Calculated properties

| Crystal | Symmetry | Case | Method | Work function Φ [eV] |
|---|---|---|---|---|
| CuPd3Zr2 (100) | P4mm, tetragonal | outermost layer half a plane of ZrPd2, subsurface ZrPdCu | r2SCAN | 4.17 |
| UV2Al20 | Fd-3m | (100) surface, ending in 4 Al over Al | r2SCAN | 4.35 |
| CoCu2LaBa2O7 (100) | Pmmm, orthorhombic | outermost layer Ba2LaO2, subsurface Cu2CoO5 | r2SCAN | 1.76 |
| Pa3Sb4 (100) | I-43d, cubic | outermost layer 2 Sb, subsurface 2 Pa | r2SCAN+rVV10 | 4.18 |
| Cu2Rh (10-10) | P-3m1, trigonal | outermost layer Cu, subsurface Rh | r2SCAN | 4.65 |
| PdSe | - | thin (11-20)-oriented layer, about 11 Å thick, with tellurium in place of the outermost selenium | r2SCAN | 4.87 |
| Cu3IrLa2 (02-21) | R-3m, rhombohedral | - | r2SCAN | 2.77 |
| MgCu2-type Al2Sr (111) | Fd-3m, cubic | outermost layer half a plane of Al, subsurface Sr | r2SCAN | 2.22 |
| W3B2C2 | P63/mmc | (21-30) surface | r2SCAN | 4.76 |
| Pd2NbAl | P4/mmm | (103) surface | r2SCAN | 4.53 |
| Zr4SiAs | P4/mcc | (111) surface | r2SCAN | 3.69 |
| Ga2CuSc2 (100) | P4/mbm, tetragonal | 12.9 Å thick film | HSE12s | 3.38 |
| Al8NiHf2 (100) | P4/mmm, tetragonal | outermost layer 5 Al, subsurface Hf2NiAl3 | r2SCAN | 4.61 |
| LaOs2B2 | Fddd | (131) surface | r2SCAN | 3.61 |
| Zn10LaSr (011) | Pmmm, orthorhombic | outermost layer 2 Zn, subsurface 4 Zn | r2SCAN | 4.12 |
| Zn12CoMg (110) | C2/m, monoclinic | 11.7 Å thick film | PBEsol | 4.38 |
| Ti3Mo3Ge2Si | P-62m | (10-10) surface, 18.1 Å film | PBEsol | 4.27 |
| InY3N (110) | Pm-3m, cubic | - | r2SCAN | 2.71 |
| Zr2CuGe4 | Cmcm | (041) surface | r2SCAN+rVV10 | 4.85 |
| GaAg2Ca5 (101) | I4/mcm, tetragonal | outermost layer Ca, subsurface Ag | r2SCAN | 2.70 |
| Cr3V5 | - | thin (110)-oriented layer, about 8 Å thick, with iron in place of the outermost chromium | LDA | 4.34 |
| GaFe14Ge (001) | Cmmm, orthorhombic | outermost layer 4 Fe, subsurface 4 Fe and 4 Fe | r2SCAN | 4.75 |
| Bi4Se2S | R-3m | (0001) surface, ending in Se over Bi | r2SCAN+rVV10 | 5.00 |
| Pd2Ca5 (110) | C2/c, monoclinic | outermost layer Ca, subsurface Pd | r2SCAN | 2.77 |